First-principles data

Task: estimate the DFT-r2SCAN result for the lithium barium strontium fluoride Li4Ba3SrF12 (No. 229).
Answer: net magnetization 0.00 μB per atom